DFT results

* Y12Co6Pb [Im-3]: r2SCAN magnetic Curie temperature 203 K, mean-field transition temperature TMF 346 K, Weiss constant θ 346 K
* Fd-3m Si(111) on P3121 BiPO4(0001): r2SCAN+rVV10 with HSE06 band edges valence band discontinuity ΔEv (positive if higher in Si) 2.36 eV
* YCuAuGa2 [P4/nmm, No. 129]: r2SCAN dNN(Cu–Ga) 2.32 angstrom, dNN(Au–Ga) 2.60 angstrom, dNN(Y–Ga) 3.18 angstrom
* Cs3KTl2H6 [P-3m1, No. 164]: r2SCAN+rVV10 computed minimum direct band gap 2.24 eV, computed Eg (with SOC) 1.76 eV